- tetragonal CaTa₂O₆ (calcium metatantalate) in P4/mmm, no. 123: DFT (PBEsol) direction-averaged optical dielectric constant 5.230, directionally averaged long-wavelength refractive index 2.287, birefringence (ne − no) -0.003
- BaNi5Si2 in Immm: DFT (r2SCAN) imaginary part of the interband dielectric function at 3 eV 11, imaginary part of the interband dielectric function at 5 eV 4.8
- orthorhombic SrBi₂Ta₂O₉ (strontium bismuth tantalum oxide) in Aea2, no. 41: DFT (r2SCAN) Sr-site Vzz -0.48 ×10²¹ V/m², Sr-site field-gradient asymmetry parameter 0.72, unsigned quadrupole coupling constant (QCC) of Sr 3.51 MHz, highest ν_NQR(Sr) 0.559 MHz, Bi-site Vzz -52.9 ×10²¹ V/m², Bi-site field-gradient asymmetry parameter 0.28
- Mn2GeS4 in Pnma: DFT (r2SCAN) magnetization M 0.00 μB/atom
- monoclinic CaTb₂Te₄ in P2/m, no. 10: r²SCAN+rVV10 (remark: 4f levels left out) E_hull 14 meV/atom, D_calc 6.01 g/cm³, formation energy with SOC -1.723 eV atom⁻¹
- monoclinic YIn₃S₆ in P2₁/m, no. 11, Y on the In site (YIn), site 2e at 0.98 0.25 0.7, in the growth that favours it most: r²SCAN with HSE06 band edges formation energy (EF = Eg/2) 0.04 eV
- Nb(110)/Zn₃P₂(100) junction: r²SCAN+rVV10 (remark: this method failed a lab check: work of separation) work of interfacial separation 3.11 J m-2
- HfB₂(10-11)/BaAg₂(112) junction: r²SCAN+rVV10 work of interfacial separation 1.86 J m-2, closest atomic contact across the interface 2.41 Å, contact potential 1.56 eV